{"compound": "amorphous Si45Te55 (at.%)", "method": "DFT-r2SCAN", "remark": "a learned potential made the glass", "static relative permittivity": 10.998}
{"compound": "amorphous Hf64La36 oxynitride with 13% N", "method": "DFT-r2SCAN", "remark": "a learned potential made the glass", "static relative permittivity": 21.956}
{"compound": "amorphous Al0.69B0.31O0.95N0.37", "method": "DFT-r2SCAN", "remark": "a learned potential made the glass", "static relative permittivity": 8.399}
{"compound": "amorphous HfO2–Sc2O3–MgO (87.7 mol% HfO2, 7 mol% Sc2O3, 5.3 mol% MgO)", "method": "DFT-r2SCAN", "remark": "a learned potential made the glass", "static relative permittivity": 18.912}